Computed values

TiIrCuGa in F-43m by r2SCAN → single-crystal elastic constant C11 213 GPa, single-crystal elastic constant C12 188 GPa, single-crystal elastic constant C44 90.7 GPa
MgGa2Te2Se2 in P1, no. 1 by r2SCAN+rVV10 → single-crystal elastic constant C11 50.1 GPa, single-crystal elastic constant C12 22.3 GPa, single-crystal elastic constant C13 31.5 GPa, single-crystal elastic constant C22 50.5 GPa, single-crystal elastic constant C23 30.4 GPa, single-crystal elastic constant C33 52.2 GPa
Cs4Mg3F10 in Cmce, no. 64 by r2SCAN → single-crystal elastic constant C11 69.8 GPa, single-crystal elastic constant C12 26.2 GPa, single-crystal elastic constant C13 25.0 GPa, single-crystal elastic constant C22 63.4 GPa, single-crystal elastic constant C23 27.0 GPa, single-crystal elastic constant C33 66.4 GPa
C4H4AgN3O2 in Pca21, no. 29 by r2SCAN+rVV10 → single-crystal elastic constant C44 6.1 GPa, single-crystal elastic constant C55 12.1 GPa, single-crystal elastic constant C66 3.4 GPa